Calculated properties

PET-OMat-S+D3(BJ) (machine-learned potential) predicts that tetragonal Sc3AlN4 [I4/mmm] has a volume of the conventional unit cell of 169.8 Å³, a number of formula units Z of 2 and a volume per atom of 10.61 Å³.
PBEsol gives beta-RbCuC2 a volume of the conventional unit cell (4 atoms) of 97.56 Å³.
r²SCAN gives Tl2Ba2CuO6 [I4/mmm] a volume of the conventional unit cell of 352.2 Å³ and a number of atoms in the cell of 22.
r²SCAN gives monoclinic La11Ni4Ge6 [C2/m] a volume of the conventional unit cell of 1110 Å³, a number of formula units Z of 2 and a volume per atom of 26.42 Å³.